DFT results

Zr<sub>2</sub>MgIn (Cmmm, no. 65) | RPA@r2SCAN | formation energy per atom: -0.19 eV atom⁻¹
RaEuTe<sub>2</sub> (R-3m, no. 166) | r2SCAN+rVV10 | formation energy per atom: -1.95 eV atom⁻¹
ScNi<sub>4</sub>As<sub>2</sub> (P4<sub>2</sub>/mnm, no. 136) | optPBE-vdW | formation energy per atom: -0.55 eV atom⁻¹
theta-CuGa2 (P4/mmm) | r2SCAN meta-GGA | formation energy per atom: -0.08 eV atom⁻¹
ScCuAg (P4/nmm, no. 129) | r2SCAN meta-GGA | formation energy per atom: -0.25 eV atom⁻¹
BiSc<sub>6</sub>Se<sub>4</sub> (Cmcm, no. 63) | r2SCAN+rVV10 | formation energy per atom: -1.50 eV atom⁻¹
MgCoGa (I4mm, no. 107) | r2SCAN meta-GGA | formation energy per atom: -0.10 eV atom⁻¹
Mn<sub>3</sub>Fe (Cmmm, no. 65) | r2SCAN meta-GGA | formation energy per atom: 0.09 eV atom⁻¹
LaZr<sub>2</sub>Pd<sub>2</sub> (I4/mmm, no. 139) | PET-OMat-S (machine-learned potential) | formation energy per atom: -0.48 eV atom⁻¹
Ce8Sb2S15 (I41cd) | DFT-LDA | formation energy per atom: -1.67 eV atom⁻¹
orthorhombic manganese germanium nitride | HSE06 hybrid DFT | formation energy per atom: -0.38 eV atom⁻¹
Cr<sub>2</sub>ZnC (R-3m, no. 166) | RPA@r2SCAN | formation energy per atom: -0.02 eV atom⁻¹
Sc4Pd7Ge6 (Im-3m) | r2SCAN meta-GGA | formation energy per atom: -0.81 eV atom⁻¹
lanthanum vanadite (Pnma, no. 62) | r2SCAN+U | formation energy per atom: -3.27 eV atom⁻¹
MgGa<sub>2</sub>SiN<sub>4</sub> (I-42m, no. 121) | HSE06 hybrid DFT | formation energy per atom: -0.88 eV atom⁻¹
ordered CdSe<sub>0.125</sub>S<sub>0.375</sub>Te<sub>0.5</sub> (C2, no. 5) | DFT (PBEsol) | formation energy per atom: -0.47 eV atom⁻¹
La4Bi2AsS (Imma) | r2SCAN+rVV10 | formation energy per atom: -1.69 eV atom⁻¹
Fe<sub>3</sub>Co<sub>6</sub>Ni<sub>2</sub>Pd<sub>4</sub> (Cm, no. 8), Cm atomic arrangement with 33% mixed pairs | HSE06 hybrid DFT (remark: doubtful: it includes the strain energy of another functional's geometry) | formation energy per atom: -0.09 eV atom⁻¹
RbK5As2 (P3m1) | r2SCAN meta-GGA | formation energy per atom: -0.46 eV atom⁻¹
Cr8ZnAl3 (P4/mmm) | r2SCAN meta-GGA | formation energy per atom: -0.10 eV atom⁻¹
CoFe2(PO4)3 (R-3c) | r2SCAN+U | formation energy per atom: -2.06 eV atom⁻¹
TiCu4Al (F-43m) | MS-B86bl | formation energy per atom: -0.16 eV atom⁻¹
Hf<sub>3</sub>PtSe<sub>8</sub> (P-3m1, no. 164) | r2SCAN+rVV10 (remark: doubtful: it includes the strain energy of another functional's geometry) | formation energy per atom: -1.28 eV atom⁻¹
Zr6ZnAs2 (P-62m) | r2SCAN meta-GGA | formation energy per atom: -0.77 eV atom⁻¹